Simulation summary

When orthorhombic Gd$_{5}$Y$_{3}$O$_{12}$ (I2$_{1}$2$_{1}$2$_{1}$, no. 24) is calculated with r2SCAN meta-GGA, the bulk modulus B$_{0}$ is 144 GPa.
When MnPd4Ag (P4/mmm) (double counting: fixed, bands: r2scan, kelvin: 600) is calculated with r²SCAN+DMFT at 600 K with a fixed double counting, paramagnetic, the band gap of the paramagnetic state from DMFT is 0.0 eV, the maximum single-axis long-lived local moment of the paramagnetic phase from DMFT is 4.15 Bohr magnetons and the maximum DMFT instantaneous local moment √⟨m_z²⟩ is 4.23 Bohr magnetons.
We ran r2SCAN meta-GGA on orthorhombic LiScTiO$_{4}$ (Imma, no. 74) and found that its number of electrons in occupied 3d states per Sc atom is 1.2, its occupied Sc 3d band center relative to the valence band maximum is -2.27 eV, its number of electrons in occupied 3d states per Ti atom is 1.9, its occupied Ti 3d band center relative to the valence band maximum is -2.84 eV, its number of electrons in occupied 2p states per O atom is 5.0 and its occupied O 2p band center relative to the valence band maximum is -1.86 eV.
We ran DFT (PBEsol) on rhombohedral PbSc$_{2}$RuO$_{6}$ (R3, no. 146) ((0001) biaxial strain, ε = -1%) (remark: without LO-TO splitting) and found that its maximum zone-center phonon frequency (no LO-TO splitting) is 626 cm^-1.
We ran r²SCAN+rVV10 on triclinic SbICl$_{6}$ (P-1, no. 2) and found that its number of electrons in occupied 5s states per Sb atom is 1.3, its occupied Sb 5s band center relative to the valence band maximum is -10.69 eV, its number of electrons in occupied 5p states per Sb atom is 2.2, its number of electrons in occupied 5p states per I atom is 4.7, its occupied I 5p band center relative to the valence band maximum is -1.05 eV and its number of electrons in occupied 3p states per Cl atom is 5.3.
We ran HSE06 hybrid DFT on tetragonal KFeIrP$_{2}$ (I-4m2, no. 119) and found that its theoretical electronic band gap is 0.0 eV.
We ran PBEsol+DMFT at 600 K with U = 4.2 eV on tetragonal Li$_{6}$OsN$_{4}$ (P4$_{2}$/nmc, no. 137) (u: 4.2, double counting: following, bands: pbesol, kelvin: 600) and found that its spectral weight on magnetic ions normalised to the total at the poorer edge of the DMFT energy gap, assigned 0 if there is no gap or a broad band sets it is 0.00 %.
When tetragonal Nb$_{2}$CrN$_{3}$ (I4/mmm, no. 139) is calculated with LAK (remark: doubtful: it includes the strain energy of another functional's geometry), the E$_{form}$ is -0.9 eV/atom.